[r2SCAN] calcite LuBO3, T/K = 300: size of cubic forces relative to harmonic forces in per cent for classical thermal motion = 14, 100 × τ_4ph⁻¹/τ_total⁻¹ for heat-carrying modes = 5, off-diagonal contribution to lattice thermal conductivity in percent = 3
[r2SCAN] AuSiP (R3m), at 300 K: size of cubic forces relative to harmonic forces in per cent for classical thermal motion = 15, 100 × τ_4ph⁻¹/τ_total⁻¹ for heat-carrying modes = 28, off-diagonal contribution to lattice thermal conductivity in percent = 0.00